crystal & symmetry & theory & resistivity times mean free path along worst axis [×10⁻¹⁶ Ω m²] \\
\hline
Sr2Pd2Cu & Immm & r²SCAN & 25.7 \\